Computed values

LaK₂P₂S₇ [P2₁/c, #14] was studied in r²SCAN+rVV10, where its B/G ratio equals 2.18, its speed of sound (longitudinal) equals 3.72 km s⁻¹, its transverse wave speed c_T equals 1.98 km s⁻¹, its average speed of sound equals 2.21 km s⁻¹, its Debye temperature θ_D equals 224 K and its κ_ph,min equals 0.49 W/(m·K).
the Tl₅Th₃ (111) surface [Cmcm, #63] (Tl-terminated, with Tl and Th beneath) was studied in r2SCAN meta-GGA, where its isotropic part of the surface stress tensor (positive for tension) equals 1.3 N/m.
AgRh₂B [R3̄m, #166] was studied in r2SCAN meta-GGA, where its hyperbolic bandwidth equals 0.00 eV and its average interband contribution to Im(ε) in the 800–2500 nm range equals 28.
Holes in CaB6 [Pm-3m] was studied in r²SCAN+SOC (remark: The undoped crystal's own electrons and holes change the coefficient by 10 μV/K or more up to 10²⁰ per cm³ at 300 K, up to 10²⁰ at 600 K and up to 10²⁰ at 900 K, and the second set's often at heavier doping and lower temperature too. Those values hang on the overlap, and on giving electrons and holes the same relaxation time. r2SCAN can close a real gap. HSE06 gives these bands a gap of 0.37 eV), where its largest ratio of power factor to scattering time at 300 K equals 11 ×10¹⁰ W/(m K² s), its largest ratio of power factor to scattering time at 600 K equals 36 ×10¹⁰ W/(m K² s) and its largest ratio of power factor to scattering time at 900 K equals 64 ×10¹⁰ W/(m K² s).
Within PET-OMat-S (machine-learned potential), Al₂CoIr₂VTi₂ [I222, #23] is found to have a bulk modulus B of 182 GPa.
Within r2SCAN meta-GGA, CuCeNa₂F₈ [P1̄, #2] is found to have a total magnetic moment per atom of 0.1 μ_B/atom.
Within r²SCAN+rVV10, Sn₂Sr₅P₆ [Pbam, #55] (temperature: 300 K) is found to have a lattice component of thermal conductivity (κ_l) of 3.1 W/(m·K), a κ_lat without phonon-isotope scattering of 3.1 W/(m·K), a phonon thermal conductivity for a grain size of 100 nm of 2.1 W/(m·K), a phononic thermal diffusivity of 2.1 mm²/s, a C_V of 1.45 MJ/(m³ K) and a heat-capacity-weighted anharmonic linewidth (% of frequency) of 1.5.
Si_P in black phosphorus was studied in r²SCAN+rVV10 with HSE06 band edges, where its (1-/0) charge transition level above the VBM equals 0.02 eV and its (1-/0) charge transition level below the CBM equals 0.38 eV.
Within r²SCAN+rVV10, TcCdCl₆ [P3̄1m, #162] is found to have an effective mass of conduction electrons within the a–b plane of 27 m0 and a c-axis electron effective mass of 17 m0.
Within PET-OMat-S (machine-learned potential), Al₂InVCa₂S₈ [P4̄2m, #111] (remark: without LO-TO splitting) is found to have a highest phonon wavenumber at q = 0 (without LO–TO splitting) of 463 cm⁻¹.
BiSc3Te2 [Immm] was studied in r2SCAN meta-GGA (remark: 100% if the elements aren't told apart), where its Wulff area fraction of the main facet family equals 67 %.
Experimentally, BiAsO4 (phase not stated) has a density of 7.14 g/cm³ and a formation enthalpy of -795.21 kJ/mol (298.15 K). Within r2SCAN meta-GGA, bismuth arsenate [Cmcm, #63] is found to have a ΔE_hull of 12 meV/atom, a cohesive energy (E_coh) of 4.17 eV per atom, a volumetric mass density of 6.54 g/cc and a spin-orbit-corrected formation energy per atom of -1.325 eV per atom.